Calculated properties

| crystal | space group | system | functional | result |
|---|---|---|---|---|
| Ge3Si2C | Cm | P = 6 GPa | r²SCAN | lattice parameter along the a axis 12.09 angstrom; lattice parameter b 3.558 angstrom; cell length c 5.139 angstrom; crystallographic density D_x 4.746 g/cc; average nearest-neighbor distance 2.104 angstrom; minimum distance from Ge to its nearest neighbors 1.989 angstrom |
| TlAgThSe3 | Cmcm | - | r2SCAN with spin–orbit coupling | electronic band gap at the r2SCAN+SOC level 1.93 eV |
| As2Se2S | R3m | - | r2SCAN+rVV10 | E_above_hull 79 meV atom⁻¹; cohesive energy of the solid 3.00 eV per atom; crystallographic density D_x 5.10 g/cc |
| CoSc7I12 | R-3 | - | r2SCAN+rVV10 | atomic volume 32.4 Å³/atom |